Simulation summary

Within MACE-MPA-0+D3(BJ) (machine-learned potential), AgBGeO4 (I-4, tetragonal) is found to have an atomic volume of 12.2 Å³/atom.
Within DFT-r2SCAN, MgZn4(Se2O4)(Se2O5)2(SeO3)2 (P1, triclinic) is found to have an average Bader volume of Mg of 5.0 Å³, an average Bader volume of Zn of 9.7 Å³, an average Bader volume of Se of 14.8 Å³ and an average Bader volume of O of 14.2 Å³.
K2HfSe3 (C2/m, monoclinic) was studied in r²SCAN+rVV10, where its effective mass of electrons normal to the (100) plane equals 0.96 m_0, its me* along c equals 1.6 m_0 and its electron mass parallel to the b-axis equals 1.8 m_0.
KGaThCl6 (P-31c) was studied in r²SCAN+rVV10 shifted to the HSE06 gap, where its zero-frequency electronic refractive index equals 1.77, its optical permittivity ε_opt equals 3.13, its refractive index n (λ = 589 nm) equals 1.81, its long-wavelength Δn equals 0.037, its Δn(589 nm) equals 0.039 and its Abbe value equals 27.
Within DFT-r2SCAN, CuBSSe (Cc, monoclinic) is found to have a static k value of 9.6.
Within DFT-r2SCAN, Hf2CoIr2CuGa2 (P-4m2, tetragonal) is found to have a ηQ(Hf) of 0.95, a Hf quadrupolar coupling magnitude of 191 MHz, a Vzz(Co) of 0.15 ×10²¹ V/m² and a ηQ(Co) of 0.00.
Hf2Ta2Ir (I4/mmm) was studied in DFT-r2SCAN, where its CIELAB lightness L* equals 77, its CIELAB a* (+ red, − green) equals 2, its CIELAB b* equals 1 and its CIE 1976 a,b chroma equals 2.
Within r²SCAN with HSE06 band edges, a S substitutional on F in ThNF (R-3m, rhombohedral) (in the growth limit that most favours this defect) is found to have an E_f(q = 0, EF = E_VBM) of 3.17 eV and an E_f(q = -1, EF = E_VBM) of 3.21 eV.